DFT results

PtS₄Se₂Te₂Zr₃ (P1)
functional: HSE06+D3(BJ)
cell volume V (12 atoms): 273.3 Å³
volume per atom: 22.78 Å³

Co₃GeHf₂ (P6₃/mmc)
functional: DFT-r2SCAN
cell volume V (Z = 2): 164.8 Å³

Cu₂Fe₂Ni₂Pt (C2/m)
functional: DFT-r2SCAN
cell volume V (14 atoms): 168.6 Å³

Pd3B (P6322)
functional: DFT-r2SCAN
cell volume V: 106.2 Å³
number of formula units Z: 2
volume per atom: 13.27 Å³

ZrPtSe4 (P2/m)
functional: vdW-DF-C09
cell volume V: 135.6 Å³
number of formula units Z: 1
volume per atom: 22.60 Å³

Tl2Pb3O4 (C2/c)
functional: DFT-r2SCAN
cell volume V: 913.0 Å³
number of atoms in the cell: 36

Ag3Cu3Sn2 (Pm)
functional: DFT (LDA)
cell volume V: 125.0 Å³
number of formula units Z: 1

Mg₂Si (P6₃/mmc)
functional: TM
cell volume V: 110.8 Å³
number of atoms in the cell: 6
volume per atom: 18.47 Å³

CuSiTa (I4/mmm)
functional: DFT-r2SCAN
cell volume V: 165.6 Å³
number of formula units Z: 4
volume per atom: 13.80 Å³

Na₂PdS₂ (Cmc2₁)
functional: HSE06+D3
cell volume V: 371.2 Å³
number of formula units Z: 4
volume per atom: 18.56 Å³

CrF₇V (Imma)
functional: r2SCAN+U+rVV10
cell volume V (36 atoms): 474.1 Å³

CsIO₃ (R3m)
functional: PBEsol+D3(BJ)
cell volume V (hexagonal axes): 276.9 Å³
number of formula units Z: 3

Br₆Rb₂Zr (Fm3̄m)
functional: r2SCAN+rVV10
cell volume V: 1191 Å³
number of formula units Z: 4

As₄SSc₆Te (C2/m)
functional: MS1
cell volume V (24 atoms): 505.0 Å³

CrMo₂V₃ (Cmmm)
functional: DFT-r2SCAN
cell volume V: 332.4 Å³
number of atoms in the cell: 24

Ca₂Cl₂O₂Zn (I4/mmm)
functional: DFT-PBEsol
cell volume V: 224.7 Å³
number of formula units Z: 2